Calculated properties

r2SCAN+rVV10 run on Ag₂In₂Te₃Se [C2, monoclinic] finished: band centre from the valence band top (filled shells, Te 5s) = -11.19 eV, electrons per atom (filled shells, Te 5p) = 4.5, band centre from the valence band top (filled shells, Te 5p) = -2.57 eV, electrons per atom (filled shells, Se 4p) = 4.7, band centre from the valence band top (filled shells, Se 4p) = -3.06 eV
r2SCAN+rVV10 run on K₃AsSe₄ [Pnma, orthorhombic] finished: band centre from the valence band top (filled shells, Se 4p) = -1.42 eV
r2SCAN+U run on BaPuCl4 [C2/c] finished: band centre from the valence band top (filled shells, Cl 3p) = -4.94 eV
r2SCAN+rVV10 run on KAgScCl₅ [C2/c, monoclinic] finished: band centre from the valence band top (filled shells, Cl 3p) = -2.38 eV